Simulation summary

We ran r2SCAN meta-GGA on LaPd₆Si₃ [P2₁/c, #14] and found that its average volume per atom is 16.6 Å3/atom.

When non-crystalline C:H (11 at.% H, mass density 2.505 g cm⁻³) is calculated with r²SCAN+rVV10 (remark: a learned potential made the glass), the harmonic phonon specific heat at 100 K is 0.105 J g⁻¹ K⁻¹, the harmonic phonon specific heat at 150 K is 0.243 J g⁻¹ K⁻¹, the harmonic phonon specific heat at 200 K is 0.409 J g⁻¹ K⁻¹, the harmonic phonon specific heat at 250 K is 0.583 J g⁻¹ K⁻¹, the harmonic phonon specific heat at 300 K is 0.755 J g⁻¹ K⁻¹ and the harmonic phonon specific heat at 400 K is 1.07 J g⁻¹ K⁻¹.

When BaCrC [P4/nmm] is calculated with r²SCAN+rVV10, the electron population outside the atomic regions per formula unit is 0.10.

We ran r²SCAN+rVV10 on AcNd₂Te₆Tl₃ [C2/m, #12] and found that its average partial charge on thallium by Bader partitioning is 0.49 e, its average partial charge on neodymium by Bader partitioning is 1.75 e, its average partial charge on actinium by Bader partitioning is 1.88 e and its average partial charge on tellurium by Bader partitioning is -1.14 e.